Task: estimate the r2SCAN+rVV10 result for RbF<sub>3</sub> in R-3m, no. 166.
Answer: unit cell volume (hexagonal axes) 190.9 Å³ and number of formula units Z 3

Q: What does AM05 give for rocksalt magnesium monosulfide?
A: The volume of the conventional unit cell (Z = 4) is 139.5 Å³.

Task: estimate the PET-OMAD-S (machine-learned potential) result for Cs<sub>2</sub>BaCd<sub>2</sub>Se<sub>4</sub> in C2/m, no. 12.
Answer: unit cell volume 614.5 Å³ and number of atoms in the cell 18

Q: What does r2SCAN give for SrCaSc2P2O2 in Pm?
A: The unit-cell volume is 181.1 Å³, the number of atoms in the cell is 8 and the volume per atom is 22.64 Å³.